First-principles data

Crystal  Space group  System  Theory  Remark  Result
AlB2-type zirconium diboride  -  -  vdW-DF2  -  N(E) within ~0.4 eV of E<sub>F</sub> 0.106 states/eV per atom
HfBa<sub>2</sub>Se<sub>4</sub>  I4/mmm, tetragonal  conduction-band electrons  HSE06+SOC  -  maximum PF/τ at 300 K 7.0 ×10¹⁰ W/(m K² s); maximum PF/τ at 600 K 13 ×10¹⁰ W/(m K² s); maximum PF/τ at 900 K 19 ×10¹⁰ W/(m K² s)
Fe<sub>9</sub>Se<sub>8</sub>  P4mm, tetragonal  -  r2SCAN meta-GGA  -  average volume per atom 20.6 A^3/atom
CdSbAt  P2<sub>1</sub>/m, monoclinic  -  r2SCAN+rVV10 shifted to the HSE06 gap  -  computed onset–gap separation (E<sub>onset</sub> − E<sub>gap</sub>) 0.37 eV; E<sub>onset</sub> (direct absorption, α = 10/μm) 2.23 eV; direct optical absorption coefficient α at λ = 589 nm 8.4 per μm; photovoltaic efficiency limit of a 0.5 μm film from direct optical transitions 18.9 %
Ga<sub>5</sub>Ni<sub>2</sub>Y  Immm, orthorhombic  -  DFT (PBEsol)  -  G 52 GPa; elastic modulus (E) 134 GPa
Bi<sub>2</sub>In<sub>2</sub>Cs  I4/mmm, tetragonal  -  r2SCAN+rVV10  -  density of states at the Fermi energy 0.17 per eV per atom
WTeSe  P6<sub>3</sub>mc, hexagonal  -  HSE06 hybrid DFT  -  computed minimum direct energy gap 1.71 eV
CsCl-type nickel monoaluminide  -  300 K  r2SCAN meta-GGA  -  cubic anharmonic force as a percentage of the harmonic force at classical thermal displacements 17; percent of heat-carrying phonon scattering due to four-phonon processes 11; off-diagonal contribution to lattice thermal conductivity in percent 1
Ta<sub>2</sub>Te<sub>2</sub>Se<sub>3</sub>S<sub>3</sub>  Pm, monoclinic  1/1 superlattice  DFT (PBEsol)  -  N(E) within ~0.4 eV of E<sub>F</sub> 0.311 states/eV per atom
Hf<sub>3</sub>Gd<sub>4</sub>O<sub>12</sub>  P-1, triclinic  600 K  r2SCAN meta-GGA  -  a-axis lattice thermal conductivity of a single 100 nm grain 2.7 W m-1 K-1; κ<sub>L</sub> along b in a single 100 nm grain 3.0 W m-1 K-1; intragranular κ<sub>lat</sub> along the c axis (grain size 100 nm) 2.4 W m-1 K-1
dolomite-type BaB<sub>2</sub>SnO<sub>6</sub>  -  -1% isotropic strain within the (0001) plane  r2SCAN+SOC  -  energy relative to the unstrained structure 1.548 meV atom⁻¹; average in-plane normal stress (+ tensile, − compressive) -1.904 GPa
Al4P2AsSb  Amm2  +0.75% biaxial strain in the (001) plane  HSE06 hybrid DFT  -  computed min. direct gap 1.321 eV
SnTi<sub>3</sub>O<sub>8</sub>  P2, monoclinic  -  HSE06 hybrid DFT  -  computed minimum direct energy gap 4.22 eV; computed band-gap energy (incl. SOC) 4.06 eV; theoretical density 5.12 g/cm3; formation energy ΔE<sub>cp</sub> relative to the most competing phases 40 meV atom⁻¹
GaRu<sub>5</sub>Sc<sub>2</sub>B<sub>2</sub>  P4/mbm, tetragonal  -  r2SCAN meta-GGA  -  plasma frequency 3.64 eV; rms Fermi velocity ⟨v_F²⟩^(1/2) 2.90 ×10⁵ m/s; ρ<sub>0λ</sub> product 12.8 ×10⁻¹⁶ Ω m²; minimum plasma frequency 2.31 eV; ω<sub>p</sub>,max 5.39 eV; resistivity–mean free path product along the best axis 6.77 ×10⁻¹⁶ Ω m²
LaZn/c-BN(110) interface  -  -  r2SCAN with HSE06 band edges  this method failed its lab check  electron injection barrier 2.44 eV; hole injection barrier 3.34 eV
TiAsPS<sub>6</sub>  R3, rhombohedral  -  rVV10  -  computed VBM–CBM gap 1.16 eV
FeB-type thorium monosilicide  -  (211) surface  r2SCAN meta-GGA  -  work function φ 3.13 eV
MnCaKCl<sub>6</sub>  C2/c, monoclinic  -  r2SCAN+U+rVV10  -  average spin moment per Mn atom including induced moments 4 Bohr magnetons
ZnBa<sub>2</sub>As<sub>2</sub>  Cmc2<sub>1</sub>, orthorhombic  600 K  r2SCAN+rVV10  -  median mean free path (MFP) of heat-conducting phonons 7.6 nm; median group velocity of heat-carrying phonons 1.5 km/s; median phonon lifetime (heat-carrying modes) 4.9 ps
CoTaSi  Pnma, orthorhombic  (210) surface, without spin polarization  DFT (PBEsol)  -  E<sub>surf</sub> 2.88 J m⁻²
Sr2Bi2O7  Imma  Bi on Sr's site, site 4a at 0 0 0, in equilibrium with the phases into which the crystal would decompose  r2SCAN with HSE06 band edges  -  defect formation energy at the valence band maximum (q = +1) -1.56 eV; defect formation energy at the valence band maximum (q = 0) 0.10 eV
CZTS  P-42c, tetragonal  -  r2SCAN+SOC  The undoped crystal's own electrons and holes change the coefficient by 10 μV/K or more up to 10¹⁸ per cm³ at 600 K and up to 10¹⁹ at 900 K, and the second set's often at heavier doping and lower temperature too. Those values, of which some even have their sign reversed, hang on the gap, and on giving electrons and holes the same relaxation time. r2SCAN usually makes a gap too narrow. HSE06 gives these bands a gap of 1.28 eV  Seebeck coefficient along a at zero doping and T = 300 K -555 uV/K; Seebeck coefficient along a at zero doping and T = 600 K -256 uV/K; Seebeck coefficient along a at zero doping and T = 900 K -172 uV/K; c-axis Seebeck coefficient α<sub>c</sub> (undoped, T = 300 K) -519 uV/K; c-axis Seebeck coefficient α<sub>c</sub> (undoped, T = 600 K) -257 uV/K; c-axis Seebeck coefficient α<sub>c</sub> (undoped, T = 900 K) -164 uV/K
Sr9In4N  I4/m  -  r2SCAN meta-GGA  -  E<sub>f</sub> -0.49 eV atom⁻¹
Au<sub>2</sub>Sr  Imma, orthorhombic  (001) surface, terminated by Sr over 2 Au  r2SCAN meta-GGA  -  isotropic surface stress f (tensile positive) 0.4 N/m
Ni(100) with a fcc Co(100) overlayer, lattice match 2  -  -  r2SCAN+rVV10  -  separation work 5.70 J m⁻²; shortest interfacial contact distance 2.45 angstrom; contact potential difference Φ(film) − Φ(substrate) -0.572 eV
Tb<sub>5</sub>GeTe<sub>4</sub>  C2/m, monoclinic  -  r2SCAN+rVV10  4f moments left out  magnetic moment per atom 0.00 μB per atom
InPt<sub>4</sub>La<sub>2</sub>Si<sub>3</sub>  P-4m2, tetragonal  -  r2SCAN meta-GGA  -  density of states at the Fermi energy 0.48 per eV per atom
Sc₂FeNiC  P4/mmm  -  r2SCAN meta-GGA  -  G 69.5 GPa; elastic modulus (E) 175 GPa; Poisson ratio (ν) 0.26; theoretical density 4.90 g/cm3; bulk modulus B 122 GPa; universal elastic anisotropy index 1.2
Zn<sub>4</sub>MgSe<sub>2</sub>Te<sub>3</sub>  R3m, rhombohedral  +2% axial strain along [1-100] at fixed cross-section  DFT (PBEsol)  -  lowest optical-branch frequency at the BZ center (negative for an imaginary mode) 26.92 cm⁻¹
Ra3PbS4  Pmmm  -  r2SCAN+rVV10  -  conduction-band density-of-states effective mass 1.2 m₀; effective DOS N<sub>c</sub> (T = 300 K) 3.3e+19 cm^-3; ΔE to next CB 1.10 eV; m<sub>h</sub>* 0.78 m₀; m*<sub>DOS</sub>,h 1.3 m₀; VB effective density of states at 300 K 3.5e+19 cm^-3
Al<sub>3</sub>AgCa<sub>2</sub>  P6<sub>3</sub>/mmc, hexagonal  -  r2SCAN meta-GGA  -  electric field gradient V<sub>zz</sub> at Ca 0.45 ×10²¹ V/m²; quadrupole asymmetry parameter for calcium 0.00; size of the Ca NMR quadrupolar coupling C<sub>Q</sub> 0.448 MHz; highest-frequency Ca NQR line 0.096 MHz; electric field gradient V<sub>zz</sub> at Ag -0.54 ×10²¹ V/m²; quadrupole asymmetry parameter for silver 0.00
gadolinium titanate pyrochlore  -  -  r2SCAN+DMFT at 600 K with a fixed double counting  -  percentage of magnetic-ion-derived states at the poorer edge of the DMFT gap E<sub>g</sub>, reported as 0 if E<sub>g</sub> is zero or set by a wide band 0.00 %